Computed values

- alpha-CuNa2P2O7: HSE06 calculated bandgap 4.14 eV
- hexagonal WTiZnBa3O9 (space group P6_3mc, No. 186): r2SCAN calculated bandgap 3.37 eV
- monoclinic W2CuErO8 (space group P2/c, No. 13): HSE06 (remark: 4f levels left out) calculated bandgap 2.06 eV
- TiBr2Cl (space group Amm2): HSE06 calculated bandgap 2.43 eV